HSE06+D3 predicts that Li2H6PtO6 (space group P-3) has a calculated smallest direct gap of 4.627 eV. r2SCAN+rVV10 predicts that LaOBr on PtS2 has a binding energy of 11.7 meV/Å², a spacing of 3.36 Å and an interface dipole of -0.113 eV.